## Sr2In2O5 in C2/m
PBEsol results
unit cell volume (Z = 2): 264.2 Å³

## PtSi in P63/mmc
PBEsol results
unit cell volume (Z = 2): 62.71 Å³

## InAsSe3 in Pmn21, orthorhombic
r2SCAN+rVV10 results
unit cell volume: 272.1 Å³
number of atoms in the cell: 10
volume per atom: 27.21 Å³

## Ag2MgSiTe4 in I-42m
r2SCAN+rVV10 results
unit cell volume: 492.8 Å³
number of formula units Z: 2

## Ba2Au3Sb3O8 in R32
SevenNet-0 (machine-learned potential) results
unit cell volume (hexagonal axes, Z = 3): 817.0 Å³

## LiAgVO3(OH) in P21
optB88-vdW results
unit cell volume (Z = 2): 201.9 Å³
volume per atom: 12.62 Å³

## YScFe2Ge2C in Cm, monoclinic
r2SCAN results
unit cell volume (Z = 2): 219.8 Å³

## Gd2Ni12As4P3 in P-6, hexagonal
PBE+U results
unit cell volume (Z = 1): 280.6 Å³
volume per atom: 13.36 Å³

## Ti2TaAl3 intermetallic in Pmmm, orthorhombic
HSE12s results
unit cell volume (Z = 1): 97.13 Å³
volume per atom: 16.19 Å³

## CsScCdCl6 (cesium scandium cadmium chloride) in P312, trigonal
r2SCAN results
unit cell volume (9 atoms): 303.1 Å³

## SbS in P-3m1, trigonal
r2SCAN+D3(BJ) results
unit cell volume (12 atoms): 307.3 Å³

## Ta2Rh2In intermetallic in I4/mmm, tetragonal
PBEsol results
unit cell volume: 165.9 Å³
number of formula units Z: 2

## CdCN2 in R-3m
r2SCAN results
unit cell volume (hexagonal axes, Z = 3): 159.7 Å³

## Mg2TiAl intermetallic in P4/mmm, tetragonal
PBEsol results
unit cell volume (4 atoms): 72.38 Å³
volume per atom: 18.09 Å³

## Sr2MgB2O6 in C2/m, monoclinic
PBE results
unit cell volume: 257.3 Å³
number of formula units Z: 2

## Ge3Si11 in Imm2, orthorhombic
PBE results
unit cell volume: 590.4 Å³
number of formula units Z: 2

## Ba3SmV2O8 (barium samarium vanadium oxide) in Amm2, orthorhombic
PBE+U results
unit cell volume (Z = 2): 418.0 Å³
volume per atom: 14.93 Å³

## YNaSe2 (yttrium sodium selenide) in P-3m1, trigonal
LDA results
unit cell volume (4 atoms): 97.12 Å³
volume per atom: 24.28 Å³

## CSi3O8 in Cmmm, orthorhombic
PBEsol results
unit cell volume: 180.4 Å³
number of atoms in the cell: 24
volume per atom: 7.516 Å³

## RuPtGeSi in P21
r2SCAN results
unit cell volume (8 atoms): 112.3 Å³
volume per atom: 14.04 Å³

## InGaAl2N4 in P3m1
PET-MAD-S 1.6 (machine-learned potential) results
unit cell volume: 95.24 Å³
number of formula units Z: 1

## AuIn2 in Fm-3m
r2SCAN+rVV10 results
unit cell volume: 277.9 Å³
number of formula units Z: 4

## fcc Ar in Fm-3m
HSE06+D3 results
unit cell volume: 174.5 Å³
number of atoms in the cell: 4
volume per atom: 43.63 Å³

## ordered Sn0.25Si0.25Ge0.5 in Pm, monoclinic
PET-MAD-S 1.6 (machine-learned potential) results
unit cell volume (8 atoms): 199.7 Å³
volume per atom: 24.96 Å³